DFT results

| formula | symmetry | case | theory | remark | result |
|---|---|---|---|---|---|
| monoclinic ordered AgGaTe₁.₅Se₀.₅ | C2, monoclinic | tellurium vacancy defect, Wyckoff position 2a (0, 0.71, 0) | r2SCAN+rVV10 with HSE06 band edges | further charges may be stable | photoluminescence linewidth at 300 K for recombination of a valence-band hole with the defect in charge state -2 0.18 eV |
| Ca2HfZrO6 | P21/c | O vacancy, site 4e at 0.35 0.04 0.25 | r2SCAN with HSE06 band edges | further charges may be stable | photoluminescence linewidth at 300 K for recombination of a valence-band hole with the defect in charge state +1 0.65 eV |
| monoclinic CdCu₂SiSe₃S | Cm, monoclinic | substitutional indium on the cadmium site | r2SCAN with HSE06 band edges | - | photoluminescence linewidth at 300 K for recombination of a valence-band hole with the defect in charge state 0 0.36 eV |
| monoclinic SnYF₇ | P2₁/c, monoclinic | substitutional antimony on the tin site | r2SCAN with HSE06 band edges | - | photoluminescence linewidth at 300 K for recombination of a valence-band hole with the defect in charge state -1 0.86 eV |
| CaGeO3 perovskite | Pnma | Ge on Ca's site | r2SCAN with HSE06 band edges | further charges may be stable | photoluminescence linewidth at 300 K for recombination of a valence-band hole with the defect in charge state 0 0.69 eV |
| orthorhombic ThBa₃Se₅S₂ | Imm2, orthorhombic | substitutional phosphorus on the sulfur site | r2SCAN+rVV10 with HSE06 band edges | - | free-to-bound emission linewidth at 300 K (electron capture in charge state 0) 0.38 eV |
| strontianite (SrCO₃) | Pnma, orthorhombic | interstitial copper atom | r2SCAN with HSE06 band edges | further charges may be stable | photoluminescence linewidth at 300 K for recombination of a valence-band hole with the defect in charge state -1 0.78 eV |
| benitoite-type MgKP₃O₉ | - | antisite potassium on the magnesium sublattice | r2SCAN with HSE06 band edges | further charges may be stable | free-to-bound emission linewidth at 300 K (electron capture in charge state 0) 0.85 eV |
| YBO2Se | Cmc21 | Se on B's site | r2SCAN with HSE06 band edges | - | photoluminescence linewidth at 300 K for recombination of a valence-band hole with the defect in charge state -3 0.50 eV |
| ilmenite-type TiZnO₃ | - | substitutional niobium on the titanium site | DFT-HSE06 | - | photoluminescence linewidth at 300 K for recombination of a valence-band hole with the defect in charge state 0 0.70 eV |
| tetragonal Au₂BaO₄ | I4₁/a, tetragonal | substitutional nitrogen on the oxygen site | r2SCAN with HSE06 band edges | - | photoluminescence linewidth at 300 K for recombination of a valence-band hole with the defect in charge state -1 0.32 eV |
| monoclinic GeTa₂O₆ | Cc, monoclinic | substitutional arsenic on the germanium site | r2SCAN with HSE06 band edges | - | photoluminescence linewidth at 300 K for recombination of a valence-band hole with the defect in charge state 0 0.52 eV |